Simulation summary

crystal; symmetry; theory; result
GaInP2; P-4m2; GGA-PBEsol; "volume of the conventional unit cell 271.9 Å³; number of formula units Z 3"
Ti3La6O2; I4/mmm; r²SCAN; "unit-cell volume 589.5 Å³; number of atoms in the cell 22"